We ran HSE06 on LuIrAl (P-62m, #189) and found that its cell volume V (9 atoms) is 165.3 Å³.
When antifluorite Mg2Ge (Fm-3m) is calculated with PET-OMAD-S (machine-learned potential), the cell volume V (Z = 4) is 257.1 Å³.
When AuZn2Sn4 (R-3m, #166) is calculated with r²SCAN, the cell volume V (hexagonal axes, Z = 3) is 493.3 Å³.
We ran PBEsol on HfTi2NiSi4 (Pm) and found that its cell volume V is 115.4 Å³ and its number of formula units Z is 1.